Formula & Space group & Functional & Elongation of the Wulff shape & Wulff shape flatness & Wulff area fraction of the main facet family [%] & Wulff-shape surface energy Σγ_hkl A$_{hkl}$/ΣA_hkl [J m⁻²] & Energy of formation of a 5 nm nanocrystal [eV per atom] & Equilibrium morphology sphericity \\
\hline
Sr$_2$WO$_5$ & No. 62 & r2SCAN & 1.29 & 1.11 & 39 & 0.76 & -2.872 & 0.91 \\